Calculated properties

formula	symmetry	case	theory	remark	result
Dy2OS2	P21/c	nitrogen at the sulfur position (N_S), at (0.42, 0.22, 0.47) on a 4e lattice site	HSE06	4f levels left out	(+3/+2) thermodynamic transition level above the valence band edge 0.26 eV; (+3/+2) thermodynamic transition level below the conduction band edge 3.29 eV; (+2/+1) thermodynamic transition level above the valence band edge 0.42 eV; (+2/+1) thermodynamic transition level below the conduction band edge 3.12 eV; (+1/-1) thermodynamic transition level above the valence band edge 1.52 eV; (+1/-1) thermodynamic transition level below the conduction band edge 2.03 eV
Sn3O4 (tritin tetroxide)	P42/mbc	nitrogen at the oxygen position (N_O), 8h site at (0.1, 0.62, 0)	r²SCAN with HSE06 band edges	further charges may be stable	(0/-1) thermodynamic transition level above the valence band edge 0.70 eV; (0/-1) thermodynamic transition level below the conduction band edge 1.66 eV